DFT results

r2SCAN+rVV10 predicts that ordered Tl2Te0.5Se2.5 [P-1, triclinic] has a formation energy per atom of -0.25 eV atom⁻¹.
r2SCAN+rVV10 predicts that MgNb2N4 [P3, trigonal] (remark: the magnetic order is undecided) has a maximum local moment m_max of 0.11 Bohr magnetons, a μ0M of 0.01 T, an unsigned degree of spin polarisation at EF of 3 % and an energy change from FM to the most stable non-FM ordering of 4 meV per magnetic atom.
r2SCAN+rVV10 predicts that Cs4Bi2CuCl12 [C2/m] has a total magnetic moment per atom of 0.00 μB per atom.
GW (G0W0@r2SCAN) predicts that Rb2AuH5 [I4mm] (+3.6% biaxial strain in the (001) plane, other dimensions held) has a computed band gap of 3.84 eV.
r2SCAN predicts that TbAg2In [Fm-3m, cubic] has an ε2 at 3 eV excluding the intraband (Drude) term of 11 and an ε2 at 5 eV excluding the intraband (Drude) term of 7.3.
r2SCAN predicts that VRh3Ga2 [P4/mmm, tetragonal] has a N_3d(EF) of V in states/(eV·V atom) of 0.91, a N_4d(EF) of Rh in states/(eV·Rh atom) of 0.30, a N_4s(EF) of Ga in states/(eV·Ga atom) of 0.017 and a N_4p(EF) of Ga in states/(eV·Ga atom) of 0.086.
r2SCAN+rVV10 predicts that LiIBr5 [P-1, triclinic] has a V/N of 32.4 A^3/atom.
r2SCAN gives HfNiCuSi2 [I-4m2] a superconducting transition temperature for μ* = 0.10 of 0.00 K and a superconducting transition temperature for μ* = 0.16 of 0.00 K.